Computed values

When Ag3 S6 Sc1 Y2 (P31m, #157) is calculated with SCAN+rVV10, the unit-cell volume (Z = 1) is 265.2 Å³ and the volume per atom is 22.10 Å³. When Au3 Ca2 Ga4 Sn1 (P4̄m2, #115) is calculated with r2SCAN, the unit-cell volume is 208.7 Å³ and the number of atoms in the cell is 10. When In2Al2NAs3 (Pmm2) is calculated with r2SCAN, the unit-cell volume (8 atoms) is 173.3 Å³ and the volume per atom is 21.66 Å³. When Na14Mg2Te9 (P-3) is calculated with r2SCAN+rVV10, the unit-cell volume (Z = 1) is 822.5 Å³. We ran r2SCAN on Co3 Ni2 Ru1 (Amm2, #38) (remark: doubtful) and found that its unit-cell volume is 135.0 Å³, its number of atoms in the cell is 12 and its volume per atom is 11.25 Å³. When Bi2 O6 Sc1 Ti1 (R3, #146) is calculated with PBEsol, the unit-cell volume (hexagonal axes, 30 atoms) is 379.8 Å³. We ran PBEsol on As2 Ba1 O8 V1 (C2/m, #12) and found that its unit-cell volume (24 atoms) is 345.4 Å³. When Cu2Sb-type MnAlGe (P4/nmm, #129) is calculated with PBEsol, the unit-cell volume is 86.81 Å³ and the number of formula units Z is 2. When Si2 Sn1 Zr6 (P2₁/m, #11) is calculated with r2SCAN, the unit-cell volume (18 atoms) is 376.2 Å³. We ran rMS-RPBEl on Cu1 Mn1 Pt1 Sc1 (F4̄3m, #216) and found that its unit-cell volume is 255.2 Å³ and its number of formula units Z is 4. When Kurrol's salt (NaPO₃) (P2₁/c, #14) is calculated with r2SCAN, the unit-cell volume is 516.8 Å³ and the number of formula units Z is 8. We ran r2SCAN on BeMnF4 (I41/amd) and found that its unit-cell volume (24 atoms) is 256.3 Å³.